Cu3K3P2 [No. 166], temperature: 600, doping: 19
functional: scattering in proportion to the density of states in r²SCAN
S (ne = 10¹⁹ cm⁻³, T = 600 K, τ⁻¹ ∝ DOS): -357 μV/K
thermoelectric power for 10¹⁹ holes/cm³ at 600 K in the DOS scattering model: 428 μV/K